hexagonal zinc telluride in P6₄22, No. 181, holes | HSE06 + SOC | Seebeck coefficient at 600 K and a carrier concentration of 1e+18 cm⁻³: 518 uV/K | Seebeck coefficient at 600 K and a carrier concentration of 1e+19 cm⁻³: 321 uV/K | Seebeck coefficient at 600 K and a carrier concentration of 1e+20 cm⁻³: 141 uV/K
BaAg2S2 in P-3m1, holes | HSE06 + SOC | Seebeck coefficient at 600 K and a carrier concentration of 1e+18 cm⁻³: 690 uV/K | Seebeck coefficient at 600 K and a carrier concentration of 1e+19 cm⁻³: 493 uV/K | Seebeck coefficient at 600 K and a carrier concentration of 1e+20 cm⁻³: 303 uV/K | Seebeck coefficient at 600 K and a carrier concentration of 1e+21 cm⁻³: 145 uV/K
triclinic Ti₄SnO₁₀ in P1̄, No. 2, holes | r2SCAN + SOC | Seebeck coefficient at 600 K and a carrier concentration of 1e+18 cm⁻³: 663 uV/K | Seebeck coefficient at 600 K and a carrier concentration of 1e+19 cm⁻³: 465 uV/K | Seebeck coefficient at 600 K and a carrier concentration of 1e+20 cm⁻³: 270 uV/K | Seebeck coefficient at 600 K and a carrier concentration of 1e+21 cm⁻³: 104 uV/K
orthorhombic BaCuScTeSe₂ in Cmcm, No. 63, negative charge carriers (e⁻) | r2SCAN + SOC (remark: The undoped crystal's own electrons and holes change the coefficient by 10 μV/K or more up to 10¹⁸ per cm³ at 600 K and up to 10¹⁹ at 900 K, and the second set's often at heavier doping and lower temperature too. Those values, of which some even have their sign reversed, hang on the gap, and on giving electrons and holes the same relaxation time. r2SCAN usually makes a gap too narrow. HSE06 gives these bands a gap of 0.93 eV) | Seebeck coefficient at 600 K and a carrier concentration of 1e+18 cm⁻³: -366 uV/K | Seebeck coefficient at 600 K and a carrier concentration of 1e+19 cm⁻³: -376 uV/K | Seebeck coefficient at 600 K and a carrier concentration of 1e+20 cm⁻³: -192 uV/K | Seebeck coefficient at 600 K and a carrier concentration of 1e+21 cm⁻³: -64 uV/K
orthorhombic In₃GeO₆ in Cmc2₁, No. 36, holes | r2SCAN + SOC (remark: The undoped crystal's own electrons and holes change the coefficient by 10 μV/K or more up to 10²¹ per cm³ at 300 K, up to 10²¹ at 600 K and up to 10²¹ at 900 K, and the second set's often at heavier doping and lower temperature too. Those values, of which some even have their sign reversed, hang on the overlap, and on giving electrons and holes the same relaxation time. r2SCAN can close a real gap. HSE06 gives these bands no gap) | Seebeck coefficient at 600 K and a carrier concentration of 1e+18 cm⁻³: -1 uV/K | Seebeck coefficient at 600 K and a carrier concentration of 1e+19 cm⁻³: -1 uV/K | Seebeck coefficient at 600 K and a carrier concentration of 1e+20 cm⁻³: -2 uV/K | Seebeck coefficient at 600 K and a carrier concentration of 1e+21 cm⁻³: -5 uV/K
Na2HPO4·H2O in P-1, electrons | HSE06 + SOC | Seebeck coefficient at 600 K and a carrier concentration of 1e+18 cm⁻³: -494 uV/K | Seebeck coefficient at 600 K and a carrier concentration of 1e+19 cm⁻³: -299 uV/K | Seebeck coefficient at 600 K and a carrier concentration of 1e+20 cm⁻³: -124 uV/K
monoclinic UO₂(H₂AsO₄)₂·H₂O in C2/c, No. 15, negative charge carriers (e⁻) | r2SCAN + SOC (remark: The electrons are so heavy that they may hop rather than move in bands, which the calculation assumes) | Seebeck coefficient at 600 K and a carrier concentration of 1e+18 cm⁻³: -807 uV/K | Seebeck coefficient at 600 K and a carrier concentration of 1e+19 cm⁻³: -608 uV/K | Seebeck coefficient at 600 K and a carrier concentration of 1e+20 cm⁻³: -409 uV/K | Seebeck coefficient at 600 K and a carrier concentration of 1e+21 cm⁻³: -205 uV/K
BaAgScF6 in P-31c, holes | r2SCAN + SOC (remark: The holes are so heavy that they may hop rather than move in bands, which the calculation assumes) | Seebeck coefficient at 600 K and a carrier concentration of 1e+18 cm⁻³: 872 uV/K | Seebeck coefficient at 600 K and a carrier concentration of 1e+19 cm⁻³: 673 uV/K | Seebeck coefficient at 600 K and a carrier concentration of 1e+20 cm⁻³: 475 uV/K | Seebeck coefficient at 600 K and a carrier concentration of 1e+21 cm⁻³: 274 uV/K